Simulation summary

At the r²SCAN+rVV10 level, RbTlMgI4 (space group P21/m) shows a V/N of 42.4 A^3/atom.

According to r2SCAN, Sn migration by the interstitial mechanism in LiTaO3 (space group R3c) (rhombohedral, charge +2) has a ΔEm for 3D migration of 3.78 eV.

According to r²SCAN+rVV10, ScBr (space group R-3m) has a ρ of 4.03 g/cm3, a formation energy with respect to competing phases of 23 meV per atom, an atomization energy per atom of 4.18 eV atom⁻¹ and a DOS(EF) of 0.55 per eV per atom.

According to r²SCAN+rVV10, ordered Ga₀.₂₅Al₀.₇₅Sb (space group #215) has an αV/3 at room temperature of 5.0 ppm/K, an average linear thermal expansion coefficient between 300 and 1000 K of 5.5 ppm/K, a fully quasi-harmonic thermal expansion coefficient at room temperature of 5.1 ppm/K, a mean Gruneisen coefficient γ(300 K) of 0.64, a (∂P/∂T)_V at room temperature of 0.83 MPa/K and a zero-point volume expansion of 0.37 % of volume.

According to r²SCAN+rVV10, Ca3Rh2Bi4 (space group C2/m) has an absorptive part of the interband relative permittivity at 3 eV of 12 and an absorptive part of the interband relative permittivity at 5 eV of 7.4.

According to r²SCAN + spin-orbit coupling, hole-type charge carriers in tungsten(VI) oxide (space group #14) has an absolute Seebeck coefficient S(T = 300 K) at doping level N = 1e+18 cm⁻³ of 718 μV/K, an absolute Seebeck coefficient S(T = 300 K) at doping level N = 1e+19 cm⁻³ of 520 μV/K, an absolute Seebeck coefficient S(T = 300 K) at doping level N = 1e+20 cm⁻³ of 322 μV/K and an absolute Seebeck coefficient S(T = 300 K) at doping level N = 1e+21 cm⁻³ of 136 μV/K.

At the r2SCAN level, the 99Ru Mössbauer spectrum of TiRuZn₄ (space group #216) shows a Ru isomer shift relative to Ru metal of -0.60 mm/s and a nuclear quadrupole coupling constant of ruthenium of 0.00 mm/s.

At the r²SCAN+U level, KCr₃(SO₄)₂(OH)₆ (space group #166) shows an elastic constant C11 of 160 GPa, an elastic constant C12 of 44.0 GPa, an elastic constant C13 of 26.6 GPa, an elastic constant C33 of 62.7 GPa, an elastic constant C44 of 37.9 GPa and an elastic constant C14 of -1.4 GPa.

At the r2SCAN level, Rh₅Ir₇ (space group #12) shows an average volume of rhodium atoms by Bader partitioning of 13.1 Å^3 and an average volume of iridium atoms by Bader partitioning of 14.6 Å^3.

At the r²SCAN + spin-orbit coupling level, ZrMnRu₂ (space group #123) shows a Zr orbital magnetic moment (spin quantization axis along c) of -0.003 μ_B and an orbital magnetic moment of zirconium with spins along the a axis of -0.002 μ_B.

At the r2SCAN level, TmCuGe (space group P63/mmc) shows a N_5d(EF) of Tm in states/(eV·Tm atom) of 0.48, a N_3d(EF) of Cu in states/(eV·Cu atom) of 0.072, a N_4s(EF) of Ge in states/(eV·Ge atom) of 0.006 and a N_4p(EF) of Ge in states/(eV·Ge atom) of 0.13.

According to r²SCAN with HSE06 band edges, HfC on Si(110) (remark: this method failed its lab check) has a ΦBn of 0.61 eV and a ΦBp of 0.51 eV.

According to PBEsol + spin-orbit coupling, cubic Laves phase TaCr₂ has a ΔSC of 1.3 meV, a relative width of the superconducting gap distribution of 31 %, a London magnetic penetration depth of 71 nm, a ξ of 22 nm, a phonon-enhanced Sommerfeld coefficient of 15 mJ/(K² mol of formula units) and a Fermi-level density of states g(EF) summed over spin of 1.20 per eV per atom.

According to r2SCAN, Li₃LaBi₂ (space group #164) has a splitting of the top two valence bands of 0.05 eV.

According to r2SCAN, K₃GdF₆ (space group #14) (remark: without LO-TO splitting) has a top zone-centre optical mode of 459 cm⁻¹.

At the r2SCAN level, pyrochlore Y₂V₂O₇ shows a ρ of 5.21 g/cm3, a formation energy with respect to competing phases of 49 meV per atom, an atomization energy per atom of 6.65 eV atom⁻¹ and a DOS(EF) of 0.09 per eV per atom.

At the HSE06 + spin-orbit coupling level, CB electrons in bismuth niobate (space group #88) shows an absolute Seebeck coefficient S(T = 300 K) at doping level N = 1e+18 cm⁻³ of -766 μV/K, an absolute Seebeck coefficient S(T = 300 K) at doping level N = 1e+19 cm⁻³ of -567 μV/K, an absolute Seebeck coefficient S(T = 300 K) at doping level N = 1e+20 cm⁻³ of -369 μV/K and an absolute Seebeck coefficient S(T = 300 K) at doping level N = 1e+21 cm⁻³ of -169 μV/K.

At the r²SCAN+rVV10 level, tin(IV) selenide (space group #166) shows a Bader partial charge averaged over Sn sites of 1.38 e and a Bader partial charge averaged over Se sites of -0.69 e.

According to r²SCAN+rVV10, C₂H₇ClN₄O₄S (space group #2) has an elastic constant C44 of 8.1 GPa, an elastic constant C55 of 11.2 GPa, an elastic constant C66 of 13.7 GPa, an elastic constant C14 of 1.7 GPa, an elastic constant C15 of -10.7 GPa and an elastic constant C16 of -4.2 GPa.

According to r²SCAN+rVV10, BiInTe₂ (space group #160) has a r.m.s. amplitude of thermal vibration of Bi along the c-axis at T = 298 K of 0.122 Å, a root-mean-square displacement of bismuth perpendicular to the c axis at 298 K of 0.116 Å, a r.m.s. amplitude of thermal vibration of In along the c-axis at T = 298 K of 0.162 Å, a root-mean-square displacement of indium perpendicular to the c axis at 298 K of 0.158 Å, a r.m.s. amplitude of thermal vibration of Te along the c-axis at T = 298 K of 0.115 Å and a root-mean-square displacement of tellurium perpendicular to the c axis at 298 K of 0.111 Å.

At the r²SCAN+rVV10 level, amorphous La50Hf20Y16Ta14 oxide (remark: a learned potential made the glass) shows a high-frequency dielectric constant ε∞ of 4.22 and an ε(0) of 25.1.

According to HSE06, Ni2PdTe4 (space group Fd-3m) has a calculated Eg of 0.00 eV.

At the r2SCAN level, NbFe₆Ge₆ (space group #191) shows an absorptive part of the interband relative permittivity at 3 eV of 18 and an absorptive part of the interband relative permittivity at 5 eV of 13.

According to r2SCAN, K3PdAu5 (space group P-3m1) has a net magnetization of 0.00 μ_B/atom.

At the r2SCAN level, Sn3(P2O7)2 (space group P21/c) (at 600 K) shows a cubic anharmonicity of the forces at classical thermal amplitudes as a percentage of the harmonic term of 19, a percent of heat-carrying phonon scattering due to four-phonon processes of 28 and a Wigner coherence term as a percentage of total κL of 47.

According to r²SCAN+rVV10, KAuSe₃ (space group #15) has a formation energy per atom of -0.50 eV atom⁻¹.

At the r2SCAN level, LaFe₂Al₈ (space group #55) shows a N_5d(EF) of La in states/(eV·La atom) of 0.25, a N_4f(EF) of La in states/(eV·La atom) of 0.12, a N_3d(EF) of Fe in states/(eV·Fe atom) of 0.53 and a N_3p(EF) of Al in states/(eV·Al atom) of 0.12.

At the r2SCAN level, NaIBr2 (space group R-3m) shows a formation energy per atom of -1.06 eV atom⁻¹.

At the r²SCAN with HSE06 band edges level, Al on Mg's site in Mg2ZnO3 (space group Cmc21) (in the growth that favours it most) shows a charge-state +1 formation energy (EF at the VB maximum) of -3.12 eV and a charge-state 0 formation energy (EF at the VB maximum) of 1.06 eV.

At the SG4 level, Sc₂CoSiGe (space group #12) shows a density of states N(E) averaged over approximately EF ± 0.2 eV of 0.637 states/eV per atom.

At the r²SCAN+U level, CsK₂NpCl₆ (space group #14) shows a Bader partial charge averaged over Cs sites of 0.88 e, a Bader partial charge averaged over K sites of 0.88 e, a Bader partial charge averaged over Np sites of 2.11 e and a Bader partial charge averaged over Cl sites of -0.79 e.

At the r²SCAN+rVV10 level, Ba₄P₃ (space group #55) shows a smallest phosphorus–phosphorus separation d_min of 2.26 Å and a minimum Ba–P interatomic distance of 3.10 Å.